Computed values

PBEsol+DMFT run on TiAg [Pmma], +2.4% biaxial strain in the (010) plane finished: Sommerfeld coefficient γ = 11.528 mJ/(mol K²)
PBEsol+DMFT run on CaCuO₂ [P4/mmm], [001]–[100] shear strain: +1.8% finished: Sommerfeld coefficient γ = 3.668 mJ/(mol K²)
PBEsol+DMFT run on cubic perovskite BaNbO3 [Pm-3m], at 6 GPa finished: Sommerfeld coefficient γ = 4.135 mJ/(mol K²)
PBEsol+DMFT run on La₂PdCdSb₂O₂ [P-4m2], in the unit cell of La₂PdZnSb₂O₂ finished: Sommerfeld coefficient γ = 5.000 mJ/(mol K²)